With DFT-HSE06, we obtain for HMgOF (Pmn21) a ρ of 2.860 g cm⁻³, an average nearest-neighbor distance ⟨d_NN⟩ of 1.448 Å, a unit cell dimension a of 3.061 Å, a lattice parameter b of 5.024 Å, a lattice parameter c of 4.555 Å and an average Mg-site bond length (6 nearest neighbors) of 2.064 Å. Experimentally, HMgOF (phase not stated) has a density of 2.743 g/cm³ (X-ray density, X-ray cell volume).

Calculations on a-Co35Fe46Hf10Zr9 with DFT-r2SCAN (remark: a learned potential made the glass; some cells are partly ordered) yield a mass density of 8.95 g cm⁻³.